Calculated properties

With r2SCAN+rVV10, we obtain for inverse spinel CuFe2O4 [Imma] a unit-cell volume (28 atoms) of 297.4 Å³.

With MACE-MPA-0 (machine-learned potential), we obtain for scandia [R3m] a unit-cell volume (hexagonal axes) of 188.5 Å³, a number of atoms in the cell of 15 and a volume per atom of 12.57 Å³.

Calculations on CdHg6S7 (cadmium mercury sulfide) [R3m] with DFT (PBEsol) yield a unit-cell volume (hexagonal axes) of 1061 Å³ and a number of atoms in the cell of 42.

With DFT-LDA, we obtain for InGa3S4 [P3m1] a unit-cell volume of 172.0 Å³, a number of formula units Z of 1 and a volume per atom of 21.50 Å³.

Calculations on fluorite-type cobalt disilicide with r2SCAN meta-GGA yield a unit-cell volume (12 atoms) of 150.1 Å³.

Calculations on Y2CSe [P63/mmc] with DFT (PBEsol) yield a unit-cell volume of 157.3 Å³ and a number of formula units Z of 2.

Calculations on LuNiSi (lutetium nickel silicide) [I41md] with r2SCAN meta-GGA yield a unit-cell volume of 204.4 Å³ and a number of formula units Z of 4.

Calculations on Sn3Ta5O15 [Pc] with r2SCAN meta-GGA yield a unit-cell volume of 642.2 Å³, a number of formula units Z of 2 and a volume per atom of 13.96 Å³.